{"formula": "GeW18O38", "sg": "P3", "xc": "r2SCAN+U", "volume [Å³/atom]": 10.9}
{"formula": "Rh2ZnGa", "sg": "P4/mmm", "xc": "r²SCAN", "colour CIELAB (L*)": 76, "colour CIELAB (a*)": -2, "colour CIELAB (b*)": 0.00, "colour CIELAB (C*)": 2}
{"formula": "K3NaSn2O6", "sg": "#12", "xc": "r²SCAN", "hole mass (at 6° from [101]) [m_e]": 2.9, "hole mass (along b) [m_e]": 8.0, "hole mass (at 13° from [10−1]) [m_e]": 11}
{"formula": "C8H20Cl4Se2Sn", "sg": "P21/c", "case": "at 1 GPa", "xc": "HSE06+D3(BJ)", "mean electron mass [m_e]": 1.79}